Computed values

Nb4Co5As5 (space group I-4)
functional: r2SCAN shifted to the HSE06 gap
ordinary index n_o at 589 nm (E ⊥ c): 5.31
refractive index n_c at 589 nm: 5.43

SrIrAl2 (space group Cmcm)
functional: r²SCAN
bulk modulus B: 66 GPa

Sr5OS4 (space group I4)
functional: r2SCAN and r2SCAN+rVV10
remark: signs depend on the cell's orientation
lattice contribution to the linear electro-optic coefficient r51: 0.74 pm/V
lattice contribution to the linear electro-optic coefficient r13: 0.67 pm/V
lattice contribution to the linear electro-optic coefficient r33: 0.15 pm/V
lattice contribution to the linear electro-optic coefficient r41: -0.04 pm/V

Fe2Ni9As (space group P4/mmm), tin at the arsenic position, on 1 of 4 sublattice sites
functional: GGA-PBEsol
N(E) within ~0.4 eV of E_F: 0.864 states/eV per atom
spin polarization near E_F: -44.58 %
total magnetization of the cell: 40.61 μB
maximum spin magnetic moment on a single atom: 2.922 μB